{"compound": "ScMg6", "space_group": "R-3m, no. 166", "method": "PBEsol", "ωln [meV]": 13.6, "λ × mean-squared phonon energy [meV²]": 124}
{"compound": "ThAuSi", "space_group": "P-6m2, no. 187", "method": "PBEsol", "ωln [meV]": 7.8, "intrinsic London penetration depth [nm]": 83, "ξ_clean [nm]": 22, "superconducting gap variation over the Fermi surface [%]": 22, "λ × mean-squared phonon energy [meV²]": 187}
{"compound": "Y3Ge5", "space_group": "P-62m", "method": "PBEsol", "ωln [meV]": 12.5, "intrinsic London penetration depth [nm]": 63, "ξ_clean [nm]": 242, "superconducting gap variation over the Fermi surface [%]": 77, "λ × mean-squared phonon energy [meV²]": 144}
{"compound": "Li8Sb3", "space_group": "Immm, no. 71", "method": "PBEsol", "ωln [meV]": 18.4, "λ × mean-squared phonon energy [meV²]": 262}
{"compound": "Zr6PbBi", "space_group": "Pm-3, no. 200", "method": "PBEsol", "ωln [meV]": 10.4, "intrinsic London penetration depth [nm]": 78, "ξ_clean [nm]": 14, "superconducting gap variation over the Fermi surface [%]": 37, "λ × mean-squared phonon energy [meV²]": 217}
{"compound": "Lu2S", "space_group": "P-3m1", "method": "PBEsol", "ωln [meV]": 11.6, "λ × mean-squared phonon energy [meV²]": 100}
{"compound": "Hf2Zn", "space_group": "I4/mmm, no. 139", "method": "PBEsol", "ωln [meV]": 11.5, "intrinsic London penetration depth [nm]": 55, "ξ_clean [nm]": 666, "λ × mean-squared phonon energy [meV²]": 89}
{"compound": "L12 HfAl3", "method": "PBEsol", "ωln [meV]": 20.6, "intrinsic London penetration depth [nm]": 32, "ξ_clean [nm]": 6581, "λ × mean-squared phonon energy [meV²]": 239}